Computed values

## Co$_6$H (#162)
r²SCAN results
density: 8.94 g/cm³
cohesive energy: 4.34 eV/atom
states at Fermi level: 0.64 per eV per atom

## Cs$_2$MgS$_3$ (#2), NSP calculation
r²SCAN+rVV10 results
density: 3.34 g/cm³
cohesive energy: 3.40 eV/atom